DFT results

| crystal | symmetry | theory | result |
|---|---|---|---|
| Fe<sub>2</sub>Ni<sub>5</sub>Ga | Fmmm, orthorhombic | r2SCAN meta-GGA | unit-cell volume (32 atoms) 357.4 Å³; volume per atom 11.17 Å³ |
| Ca2Pt2Li | Immm | PET-OMat-S (machine-learned potential) | unit cell volume (Z = 2) 211.5 Å³; volume per atom 21.15 Å³ |
| phosphorus (P) | R-3m, rhombohedral | HSE06+D3(BJ) | conventional cell volume (hexagonal axes) 198.6 Å³; number of atoms in the cell 12; volume per atom 16.55 Å³ |
| ordered RuGe<sub>0.5</sub>Si<sub>0.5</sub> | Fm-3m, cubic | r2SCAN meta-GGA | cell volume (16 atoms) 208.0 Å³; volume per atom 13.00 Å³ |